Computed values

- Cs2LiVS4 in Fddd: r²SCAN+rVV10 molar heat capacity at constant volume at 50 K 74.4 J/(mol K), molar heat capacity at constant volume at 100 K 116.8 J/(mol K), molar heat capacity at constant volume at 200 K 159.2 J/(mol K), molar heat capacity at constant volume at 298 K 177.6 J/(mol K), molar heat capacity at constant volume at 600 K 193.6 J/(mol K), molar heat capacity at constant volume at 1000 K 197.6 J/(mol K)
- Ta2Pd in P4/nmm: PBEsol+DMFT electronic heat capacity coefficient 6.048 mJ/(mol K²)
- Cu2HgSnTe2Se2 in C2: r²SCAN+rVV10 entropy of lattice vibrations at 50 K 68.0 J/(mol K), entropy of lattice vibrations at 100 K 152.8 J/(mol K), entropy of lattice vibrations at 200 K 272.0 J/(mol K), entropy of lattice vibrations at 298 K 347.2 J/(mol K), entropy of lattice vibrations at 600 K 484.0 J/(mol K), entropy of lattice vibrations at 1000 K 585.6 J/(mol K)
- Ag2 La1 Zn1 in Cmcm, no. 63: r2SCAN energy above hull (E_hull) 40 meV per atom, cohesive energy 3.05 eV per atom, density of states at the Fermi level 0.68 per eV per atom, unrenormalized Sommerfeld coefficient γ0 6.36 mJ/(mol K²), crystallographic density Dx 7.77 g/cm³
- In2 Ni1 Pd1 in P4/mmm, no. 123: r2SCAN αV/3 (300 K) 19.44 ×10⁻⁶ K⁻¹, Grüneisen constant γ at 300 K 3.177, constant-pressure heat capacity at 300 K 103.56 J/(mol K), standard entropy at 298.15 K 170.64 J/(mol K)
- As1 Fe1 O4 in P-1, no. 2: r²SCAN+U entropy of lattice vibrations at 50 K 8.4 J/(mol K), entropy of lattice vibrations at 100 K 28.8 J/(mol K), entropy of lattice vibrations at 200 K 73.2 J/(mol K), entropy of lattice vibrations at 298 K 111.6 J/(mol K), entropy of lattice vibrations at 600 K 197.4 J/(mol K), entropy of lattice vibrations at 1000 K 268.8 J/(mol K) [experiment: As1 Fe1 O4 (phase not stated): standard entropy 161.54 J/(mol K) (298 K)]
- fluorite-type CoSi2: r2SCAN isobaric heat capacity at 300 K 64.8 J/(mol K), specific heat (300 K) 0.562 J g⁻¹ K⁻¹, electronic heat capacity 0.6 J/(mol K) [experiment: heat capacity 65.47 J/(mol K) (298.15 K)]
- Bi1 Ni1 O6 Ta1 in P42nm, no. 102: r²SCAN+U molar heat capacity at constant volume at 50 K 27.0 J/(mol K), molar heat capacity at constant volume at 100 K 72.9 J/(mol K), molar heat capacity at constant volume at 200 K 138.6 J/(mol K), molar heat capacity at constant volume at 298 K 173.7 J/(mol K), molar heat capacity at constant volume at 600 K 208.8 J/(mol K), molar heat capacity at constant volume at 1000 K 218.7 J/(mol K)
- Ca2 La1 Mg2 in Cmcm, no. 63: r2SCAN energy above hull (E_hull) 54 meV per atom, cohesive energy 2.35 eV per atom, density of states at the Fermi level 0.78 per eV per atom, unrenormalized Sommerfeld coefficient γ0 9.25 mJ/(mol K²), crystallographic density Dx 2.64 g/cm³
- B20 CoGe, double counting: fixed, bands: r2scan, kelvin: 600: r²SCAN+DMFT at 600 K with a fixed double counting proportion of states on the magnetic ions at the poorer edge of the DMFT band gap, defined as 0 if the gap is absent or set by a broad band 0.00 %, electronic heat capacity coefficient by DMFT 1.6 mJ/(mol K²)
- Co1 Sc1 Zr2 in P4mm, no. 99: r2SCAN energy above hull (E_hull) 46 meV per atom, cohesive energy 5.17 eV per atom, density of states at the Fermi level 0.74 per eV per atom, unrenormalized Sommerfeld coefficient γ0 7.00 mJ/(mol K²), crystallographic density Dx 5.92 g/cm³
- F6 Li2 Sn1 in P42/mnm, no. 136: r2SCAN entropy of lattice vibrations at 50 K 12.6 J/(mol K), entropy of lattice vibrations at 100 K 49.5 J/(mol K), entropy of lattice vibrations at 200 K 130.5 J/(mol K), entropy of lattice vibrations at 298 K 198.0 J/(mol K), entropy of lattice vibrations at 600 K 338.4 J/(mol K), entropy of lattice vibrations at 1000 K 449.1 J/(mol K)
- Co7 Fe1 in P4/mmm, no. 123: r2SCAN energy above hull (E_hull) 48 meV per atom, cohesive energy 4.73 eV per atom, density of states at the Fermi level 0.69 per eV per atom, unrenormalized Sommerfeld coefficient γ0 12.96 mJ/(mol K²), crystallographic density Dx 8.88 g/cm³
- In3 Sr1 in P63/mmc, no. 194: r2SCAN molar heat capacity at constant volume at 50 K 63.6 J/(mol K), molar heat capacity at constant volume at 100 K 88.0 J/(mol K), molar heat capacity at constant volume at 200 K 96.4 J/(mol K), molar heat capacity at constant volume at 298 K 98.4 J/(mol K), molar heat capacity at constant volume at 600 K 99.6 J/(mol K), molar heat capacity at constant volume at 1000 K 99.6 J/(mol K)
- SrCaMnGaO5 in C2: r²SCAN+U molar heat capacity at constant volume at 50 K 26.1 J/(mol K), molar heat capacity at constant volume at 100 K 79.2 J/(mol K), molar heat capacity at constant volume at 200 K 146.7 J/(mol K), molar heat capacity at constant volume at 298 K 179.1 J/(mol K), molar heat capacity at constant volume at 600 K 210.6 J/(mol K), molar heat capacity at constant volume at 1000 K 219.6 J/(mol K)
- Ge1 Si1 in I212121, no. 24: PET-OMAD-S (machine-learned potential) softest optical mode frequency at q = 0 (negative if unstable) 92.18 1/cm, αV/3 (300 K) 3.407 ×10⁻⁶ K⁻¹, Grüneisen constant γ at 300 K 0.461, constant-pressure heat capacity at 300 K 43.32 J/(mol K), standard entropy at 298.15 K 52.84 J/(mol K)
- Cu3 N1 Ta3 in Fd-3m, no. 227: r2SCAN energy above hull (E_hull) 54 meV per atom, cohesive energy 6.18 eV per atom, density of states at the Fermi level 0.55 per eV per atom, unrenormalized Sommerfeld coefficient γ0 9.10 mJ/(mol K²), crystallographic density Dx 13.4 g/cm³, SOC-corrected formation energy -0.421 eV per atom
- Ag1 Au1 Ga2 Te4 in I-4, no. 82: r²SCAN+rVV10 entropy of lattice vibrations at 50 K 80.8 J/(mol K), entropy of lattice vibrations at 100 K 168.8 J/(mol K), entropy of lattice vibrations at 200 K 288.8 J/(mol K), entropy of lattice vibrations at 298 K 364.0 J/(mol K), entropy of lattice vibrations at 600 K 501.6 J/(mol K), entropy of lattice vibrations at 1000 K 602.4 J/(mol K)
- Sc2Rh5SnSi2 in P4/mbm: r2SCAN energy above hull (E_hull) 21 meV per atom, cohesive energy 5.78 eV per atom, density of states at the Fermi level 0.40 per eV per atom, unrenormalized Sommerfeld coefficient γ0 9.4 mJ/(mol K²), crystallographic density Dx 8.31 g/cm³, SOC-corrected formation energy -0.988 eV per atom
- S6 Ti1 Zr1 in Pm, no. 6: r²SCAN+rVV10 molar heat capacity at constant volume at 50 K 32.0 J/(mol K), molar heat capacity at constant volume at 100 K 90.4 J/(mol K), molar heat capacity at constant volume at 200 K 152.0 J/(mol K), molar heat capacity at constant volume at 298 K 174.4 J/(mol K), molar heat capacity at constant volume at 600 K 192.8 J/(mol K), molar heat capacity at constant volume at 1000 K 196.8 J/(mol K)
- Cd1 Li1 Sr3 in Cmcm, no. 63: r2SCAN energy above hull (E_hull) 15 meV per atom, cohesive energy 1.74 eV per atom, density of states at the Fermi level 1.03 per eV per atom, unrenormalized Sommerfeld coefficient γ0 12.15 mJ/(mol K²), crystallographic density Dx 3.25 g/cm³
- Ba3AuAl4 in Pmmn: r2SCAN energy above hull (E_hull) 65 meV per atom, cohesive energy 3.37 eV per atom, density of states at the Fermi level 0.36 per eV per atom, unrenormalized Sommerfeld coefficient γ0 6.88 mJ/(mol K²), crystallographic density Dx 4.67 g/cm³, SOC-corrected formation energy -0.392 eV per atom
- Co2 Ni9 Pd1 in P4/mmm, no. 123: r2SCAN energy above hull (E_hull) 29 meV per atom, cohesive energy 4.60 eV per atom, density of states at the Fermi level 1.08 per eV per atom, unrenormalized Sommerfeld coefficient γ0 30.6 mJ/(mol K²), crystallographic density Dx 9.47 g/cm³
- Mg2 Nd1 Ni9 in R-3m, no. 166: r2SCAN energy above hull (E_hull) 2 meV per atom, density of states at the Fermi level 0.67 per eV per atom, unrenormalized Sommerfeld coefficient γ0 19.0 mJ/(mol K²), crystallographic density Dx 7.52 g/cm³, net magnetisation without the 4f contribution 3.24 μB per formula unit
- As2 B3 Sb1 in P3m1, no. 156: r2SCAN softest optical mode frequency at q = 0 (negative if unstable) 103.1 1/cm, αV/3 (300 K) 4.434 ×10⁻⁶ K⁻¹, basal-plane linear expansion coefficient α⊥ at 300 K 4.590 ×10⁻⁶ K⁻¹, CTE ∥ c at 300 K 4.122 ×10⁻⁶ K⁻¹, Grüneisen constant γ at 300 K 0.861, constant-pressure heat capacity at 300 K 106.74 J/(mol K)
- Cu1 F6 K2 Zn1 in P4/mmm, no. 123: r2SCAN energy above hull (E_hull) 15 meV per atom, cohesive energy 3.83 eV per atom, density of states at the Fermi level 0.11 per eV per atom, unrenormalized Sommerfeld coefficient γ0 2.5 mJ/(mol K²), crystallographic density Dx 4.08 g/cm³
- La2 S1 Sb1 in R-3m, no. 166: r²SCAN+rVV10 energy above hull (E_hull) 39 meV per atom, cohesive energy 5.54 eV per atom, density of states at the Fermi level 0.45 per eV per atom, unrenormalized Sommerfeld coefficient γ0 4.24 mJ/(mol K²), crystallographic density Dx 6.00 g/cm³, SOC-corrected formation energy -1.956 eV per atom
- CrV3P4 in Pm: PBEsol+DMFT electronic heat capacity coefficient 12.616 mJ/(mol K²)
- Pt1 Se1 Y2 in Cmcm, no. 63: r2SCAN energy above hull (E_hull) 22 meV per atom, cohesive energy 5.80 eV per atom, density of states at the Fermi level 0.64 per eV per atom, unrenormalized Sommerfeld coefficient γ0 6.04 mJ/(mol K²), crystallographic density Dx 8.03 g/cm³, SOC-corrected formation energy -1.680 eV per atom
- Zr3CoB7 in Cmcm: r2SCAN energy above hull (E_hull) 84 meV per atom, cohesive energy 6.76 eV per atom, density of states at the Fermi level 0.28 per eV per atom, unrenormalized Sommerfeld coefficient γ0 7.2 mJ/(mol K²), crystallographic density Dx 6.20 g/cm³
- Ge1 La1 Ru1 Si2 in Fmm2, no. 42: PBEsol+DMFT electronic heat capacity coefficient 4.550 mJ/(mol K²)
- Co1 Fe2 Mn2 in Cm, no. 8: PBEsol+DMFT electronic heat capacity coefficient 38.985 mJ/(mol K²)